Simulation summary

Q: What does GGA-PBEsol give for the (010) surface plane of NbNiGe (space group Pnma, orthorhombic) (7.5 Å film)?
A: The mean density of states in a window of roughly ±0.2 eV centred on EF is 0.912 states/eV per atom.

Q: What does r²SCAN give for IrB (space group P63/mmc)?
A: The bulk resistivity times mean free path along the axis where the product is largest is 26.1 ×10⁻¹⁶ Ω m².